PET-MAD-S 1.6 (machine-learned potential) gives BaSrZr2O6 (Amm2) a unit-cell volume of 290.8 Å³ and a number of formula units Z of 2.

DFT-PBE predicts that samarium orthoaluminate (R-3c) has a volume of the unit cell (hexagonal axes) of 320.1 Å³, a number of atoms in the cell of 30 and a volume per atom of 10.67 Å³.

HSEsol predicts that VNi3 (P6_3/mmc) has a volume of the unit cell (8 atoms) of 83.82 Å³.

r2SCAN+rVV10 predicts that Cu2HgZnBr6 (C2) has a conventional cell volume (20 atoms) of 532.2 Å³.